Computed values

formula  space group  theory  result  observed
RbLiFeBr4  #82  r²SCAN+U+rVV10 shifted to the HSE06 gap  refractive index perpendicular to the c axis at 589 nm 1.72; n (E ∥ c, λ = 589 nm) 1.64  -
AuCm3O6  #2  DFT (r2SCAN)  energy above the convex hull 0.0 meV per atom; cohesive energy of the solid 5.93 eV/atom; ρ_calc 11.63 g/cm³; total magnetic moment 0.00 μB per formula unit; formation energy per atom including spin-orbit coupling -2.738 eV/atom  -
Bi4SnS7  #8  r²SCAN+rVV10  G-modulus 23.7 GPa; Young's modulus E 60.4 GPa; Poisson's ratio 0.27; ρ_calc 6.48 g/cm³; K 41.4 GPa; A^U 0.84  -
Cu3AgGe2S4Se2  #1  DFT (r2SCAN)  conduction-band effective mass 0.11 m_e  -
tongbaite (chrome carbide)  -  DFT (r2SCAN)  Cr–C nearest-neighbor distance 2.01 Å  -
lead uranate  #57  r²SCAN + SOC  intrinsic thermopower at 900 K 770 μV/K  -
Hg2AsF6  #12  r²SCAN+rVV10  reflectance at a wavelength of 450 nm 36 %; reflectance at a wavelength of 550 nm 37 %; reflectance at a wavelength of 633 nm 37 %; reflectance at a wavelength of 650 nm 37 %  -
B2 cadmium oxide  -  DFT (r2SCAN)  ρ_calc 8.85 g/cm³; signed distance to the hull of all other phases (positive above) 424 meV per atom; cohesive energy of the solid 2.79 eV/atom; total DOS at the Fermi energy 0.06 per eV per atom  CdO (Fm-3m): cohesive energy 148 kcal/mol (six-coordinate structure); CdO (rock-salt, Fm-3m): density 8.15 g/cm³